Simulation summary

r2SCAN+U predicts that iron monoxide (C2/c) (at 600 kelvin) has a lattice thermal conductivity (a) of 4.5 W/(m K), a lattice thermal conductivity (b) of 5.0 W/(m K) and a lattice thermal conductivity (c) of 4.0 W/(m K).
DFT (r2SCAN) gives strontium nitride chloride (R-3m) (at 300 kelvin) a lattice thermal conductivity (a) of 5.1 W/(m K), a lattice thermal conductivity (b) of 5.1 W/(m K) and a lattice thermal conductivity (c) of 2.4 W/(m K).
r2SCAN+U predicts that FeTiF6 (P-1) (at 300 kelvin) has a lattice thermal conductivity (a) of 2.6 W/(m K), a lattice thermal conductivity (b) of 2.6 W/(m K) and a lattice thermal conductivity (c) of 3.1 W/(m K).
r2SCAN+rVV10 predicts that BaCaMgP2 (Cmc21) (at 600 kelvin) has a lattice thermal conductivity of 1.5 W/(m K), an isotopically pure lattice thermal conductivity of 1.5 W/(m K), a lattice thermal conductivity in 100 nm grains of 1.2 W/(m K), a lattice thermal diffusivity of 0.95 mm²/s, an isochoric heat capacity of 1.55 MJ/(m³ K) and a heat capacity weighted anharmonic linewidth percent of frequency of 3.5.
r2SCAN+rVV10 gives niobium oxide trifluoride (Cmcm) (at 300 kelvin) a lattice thermal conductivity of 4.6 W/(m K), an isotopically pure lattice thermal conductivity of 4.6 W/(m K), a lattice thermal conductivity in 100 nm grains of 4.2 W/(m K), a lattice thermal diffusivity of 1.8 mm²/s, an isochoric heat capacity of 2.58 MJ/(m³ K) and a heat capacity weighted anharmonic linewidth percent of frequency of 4.2.
r2SCAN+U gives hübnerite (manganese tungsten oxide) (at 300 kelvin) a lattice thermal conductivity (a) of 5.1 W/(m K), a lattice thermal conductivity (b) of 3.6 W/(m K) and a lattice thermal conductivity (c) of 7.7 W/(m K).
DFT (r2SCAN) predicts that BaGd2PdO5 (P4/mbm) (at 300 kelvin) has a lattice thermal conductivity (a) of 2.8 W/(m K), a lattice thermal conductivity (b) of 2.8 W/(m K) and a lattice thermal conductivity (c) of 3.6 W/(m K).
DFT (r2SCAN) predicts that BaTiTeO6 (P-31c) (at 300 kelvin) has a lattice thermal conductivity of 4.8 W/(m K), an isotopically pure lattice thermal conductivity of 4.8 W/(m K), a lattice thermal conductivity in 100 nm grains of 3.6 W/(m K), a lattice thermal diffusivity of 2.4 mm²/s, an isochoric heat capacity of 2.04 MJ/(m³ K) and a heat capacity weighted anharmonic linewidth percent of frequency of 1.7.
In the lab, CsI (Pm-3m) shows a thermal conductivity of 1.13 W/(m K) (cubic, single crystal, 298 K). r2SCAN+rVV10 predicts that CsCl-type caesium iodide (at 300 kelvin) has a lattice thermal conductivity of 1.1 W/(m K), an isotopically pure lattice thermal conductivity of 1.1 W/(m K), a lattice thermal conductivity in 100 nm grains of 0.88 W/(m K), a lattice thermal diffusivity of 1.3 mm²/s, an isochoric heat capacity of 0.88 MJ/(m³ K) and a heat capacity weighted anharmonic linewidth percent of frequency of 3.8.
DFT (r2SCAN) gives Bi3InMo2O12 (C2/c) (at 600 kelvin) a lattice thermal conductivity (a) of 1.1 W/(m K), a lattice thermal conductivity (b) of 0.86 W/(m K) and a lattice thermal conductivity (c) of 1.3 W/(m K).
r2SCAN+U gives NiGeTeO6 (P-31c) (at 300 kelvin) a lattice thermal conductivity of 14 W/(m K), an isotopically pure lattice thermal conductivity of 15 W/(m K), a lattice thermal conductivity in 100 nm grains of 8.3 W/(m K), a lattice thermal diffusivity of 5.1 mm²/s, an isochoric heat capacity of 2.77 MJ/(m³ K) and a heat capacity weighted anharmonic linewidth percent of frequency of 1.0.
DFT (r2SCAN) gives LaAsO3 (P21/c) (at 600 K) a lattice thermal conductivity of 2.0 W/(m K), an isotopically pure lattice thermal conductivity of 2.0 W/(m K), a lattice thermal conductivity in 100 nm grains of 1.7 W/(m K), a lattice thermal diffusivity of 0.77 mm²/s, an isochoric heat capacity of 2.56 MJ/(m³ K) and a heat capacity weighted anharmonic linewidth percent of frequency of 4.5.
DFT (r2SCAN) gives K3ScSb2O6 (P-3m1) (at 300 kelvin) a lattice thermal conductivity (a) of 3.9 W/(m K), a lattice thermal conductivity (b) of 3.9 W/(m K) and a lattice thermal conductivity (c) of 1.5 W/(m K).
r2SCAN+rVV10 gives TaNiS5 (Cmcm) (at 300 K) (remark: metallic, and in good metals electrons carry most of the heat; the lattice part leaves out scattering by electrons, so may be too high) a lattice thermal conductivity of 13 W/(m K), an isotopically pure lattice thermal conductivity of 13 W/(m K), a lattice thermal conductivity in 100 nm grains of 7.5 W/(m K), a lattice thermal diffusivity of 6.3 mm²/s, an isochoric heat capacity of 1.99 MJ/(m³ K) and a heat capacity weighted anharmonic linewidth percent of frequency of 0.97.
DFT (r2SCAN) predicts that Sr3MgPdO6 (R-3c) (at 300 kelvin) has a lattice thermal conductivity (a) of 4.7 W/(m K), a lattice thermal conductivity (b) of 4.7 W/(m K) and a lattice thermal conductivity (c) of 6.6 W/(m K).
DFT (r2SCAN) gives GdY7O12 (I212121) (at 300 kelvin) a lattice thermal conductivity of 11 W/(m K), an isotopically pure lattice thermal conductivity of 11 W/(m K), a lattice thermal conductivity in 100 nm grains of 5.0 W/(m K), a lattice thermal diffusivity of 4.7 mm²/s, an isochoric heat capacity of 2.24 MJ/(m³ K) and a heat capacity weighted anharmonic linewidth percent of frequency of 1.3.